DFT results

compound  symmetry  case  theory  result
Mo3Ta3N4  P4mm  -  r²SCAN+rVV10  bulk elastic modulus 338 GPa
ordered Ge0.4375Si0.5625  Cm  P substituting for Si (PSi) (site 7 of 9), dopant: P, 11.1%  r²SCAN  cell parameter a 12.88 angstrom; cell parameter along the b axis 3.940 angstrom; unit-cell parameter c 13.47 angstrom; average distance from the impurity site to the 4 nearest atoms 2.375 angstrom; per-atom volume change ΔV/V_0 -0.730 %